Formula & Space group & Theory & Strongest Raman line [cm-1] & Strongest Raman line percent of area & Strongest Raman line efficiency [×10⁻⁹ per cm per sr] & Total Raman efficiency [×10⁻⁹ per cm per sr] & Mean electronic permittivity \\
\hline
Ba$_{3}$SrY$_{2}$Sb$_{2}$O$_{12}$ & #146 & DFT-r2SCAN & 756 & 37 & 74 & 200 & 3.90 \\
Sc$_{2}$Ti$_{2}$O$_{7}$ & #12 & DFT-r2SCAN & 334 & 16 & 170 & 1000 & 4.28 \\
Ba$_{3}$SrMg$_{2}$Te$_{2}$O$_{12}$ & #160 & DFT-r2SCAN & 746 & 29 & 100 & 350 & 3.68 \\
AgMg$_{2}$InSe$_{4}$ & #121 & r2SCAN+rVV10 and r2SCAN & 187 & 34 & 1100 & 3400 & 5.60 \\
BaB$_{5}$O$_{7}$F$_{3}$ & #36 & DFT-r2SCAN & 143 & 10 & 5.8 & 58 & 2.32 \\
YZrF$_{7}$ & #4 & DFT-r2SCAN & 636 & 24 & 12 & 48 & 2.22 \\